{"formula": "FeAsS", "sg": "P21/c", "case": "-2% (100) biaxial strain", "experimental value": "unstrained FeAsS (P21/c): band gap 0.78 eV", "xc": "PBEsol", "computed smallest direct gap [eV]": 0.948}
{"formula": "hcp Li", "sg": "P63/mmc", "xc": "LDA", "density of states within about 0.4 eV of the Fermi level [states/eV per atom]": 0.470}
{"formula": "AuCu3-type YIn3", "sg": "Pm-3m", "case": "at 4 GPa", "xc": "PBE", "remark": "doubtful", "mean Fermi velocity [10⁵ m/s]": 7.135}
{"formula": "PtCu", "sg": "P-6m2", "xc": "r2SCAN", "volume [Å³/atom]": 13.7}
{"formula": "Mg3AsP", "sg": "P-3m1", "xc": "r2SCAN", "volume [Å³/atom]": 20.3}
{"formula": "CsK3F4", "sg": "Pm-3m", "xc": "r2SCAN", "mean electron effective mass [m_e]": 0.52}
{"formula": "BaLa2PdO5", "sg": "P4/mbm", "xc": "PBE", "density [g/cm³]": 6.98, "energy above competing phases [meV/atom]": -7, "cohesive energy [eV/atom]": 5.93}
{"formula": "wurtzite CdSe", "sg": "P63mc", "experimental value": "formation enthalpy -136 kJ/mol (hexagonal)", "xc": "PET-MAD-S 1.6 (machine-learned potential)", "formation energy [eV/atom]": -0.76}
{"formula": "TaWMo2", "sg": "Fm-3m", "xc": "PET-OMAD-S (machine-learned potential)", "longitudinal speed of sound in a polycrystal [km/s]": 5.094, "transverse speed of sound in a polycrystal [km/s]": 2.539, "elastic Debye temperature [K]": 337.5}
{"formula": "BiInTeSe2", "sg": "P63mc", "case": "spin polarisation off", "xc": "HSE06+D3", "computed band gap [eV]": 0.66}
{"formula": "Hg3BO3", "sg": "R-3c", "xc": "r2SCAN", "net magnetic moment [μB/atom]": 0.00}
{"formula": "KCl2", "sg": "R-3m", "xc": "r2SCAN", "net magnetic moment [μB/atom]": 0.00}